In2AlGa2P4As (Cm)
functional: DFT-r2SCAN
unit-cell volume: 456.0 Å³
number of atoms in the cell: 20

Au4Ta (#139)
functional: DFT-HSE06
unit cell volume: 174.7 Å³
number of atoms in the cell: 10

Au6Ga2Zn (#12)
functional: DFT-r2SCAN
conventional cell volume (Z = 2): 319.3 Å³

N3Ti2Y (#164)
functional: DFT-HSE06
volume of the conventional unit cell (6 atoms): 64.48 Å³

ClPbTeTl (#160)
functional: vdW-DF-cx
volume of the unit cell (hexagonal axes): 398.1 Å³
number of atoms in the cell: 12
volume per atom: 33.18 Å³

K3OBr (P4/mbm)
functional: WC
volume of the unit cell: 277.8 Å³
number of formula units Z: 2

IrRhTe4 (#31)
functional: DFT-r2SCAN
conventional cell volume (12 atoms): 292.9 Å³

Sr3CdIn6O12Te (R3m)
functional: DFT-r2SCAN
volume of the conventional unit cell (hexagonal axes): 1537 Å³
number of atoms in the cell: 69
volume per atom: 22.28 Å³

hexagonal lanthana
functional: vdW-DF3-opt2
unit-cell volume (5 atoms): 81.05 Å³
volume per atom: 16.21 Å³

RhRu2Zr3 (#123)
functional: DFT-r2SCAN
cell volume (Z = 1): 104.5 Å³
volume per atom: 17.41 Å³

HfCuSiAs (P4/nmm)
functional: DFT-r2SCAN
cell volume (Z = 2): 126.9 Å³
volume per atom: 15.86 Å³

GeSbSe4 (#6)
functional: r2SCAN+rVV10
cell volume: 663.6 Å³
number of atoms in the cell: 24

Mo6TiV4Zr (#12)
functional: DFT-r2SCAN
unit-cell volume: 365.0 Å³
number of atoms in the cell: 24

Ba4O10Zr3 (#139)
functional: DFT-HSE06
volume of the conventional unit cell: 530.3 Å³
number of formula units Z: 2

barium zincate (BaZnO2) (#33)
functional: DFT-r2SCAN
volume of the conventional unit cell (16 atoms): 272.8 Å³
volume per atom: 17.05 Å³

Mo5V3 (#229)
functional: mBEEF
unit cell volume: 231.9 Å³
number of formula units Z: 2

scheelite-type rubidium pertechnetate (#88)
functional: DFT-r2SCAN
unit cell volume: 448.6 Å³
number of formula units Z: 4
volume per atom: 18.69 Å³

Hf2Sn3W (#166)
functional: DFT-HSE06
volume of the conventional unit cell (hexagonal axes, 18 atoms): 376.1 Å³

strontium chromite (SrCrO3) (#1)
functional: r2SCAN+U
cell volume: 236.4 Å³
number of atoms in the cell: 20

AgSSeY (#8)
functional: DFT-HSE06
unit-cell volume: 398.8 Å³
number of atoms in the cell: 16
volume per atom: 24.92 Å³

Cr3Mo2O12 (#8)
functional: r2SCAN+U
unit cell volume: 369.9 Å³
number of formula units Z: 2
volume per atom: 10.88 Å³

Gd3AuCu2 (Fd-3m)
functional: PBE+U
volume of the conventional unit cell: 2150 Å³
number of formula units Z: 16

RbCu2Sb2 (C2/m)
functional: DFT-r2SCAN
unit-cell volume: 263.6 Å³
number of formula units Z: 2

Mg3ZnCd2S3Se3 (Cm)
functional: DFT-PBEsol
unit cell volume: 593.3 Å³
number of atoms in the cell: 24